Computed values

When Hf2AlSi (Amm2) is calculated with r²SCAN, the product of λ and the phonons' mean square energy is 167.2 meV² and the logarithmic mean energy of the phonons that couple in r2SCAN is 16.1 meV.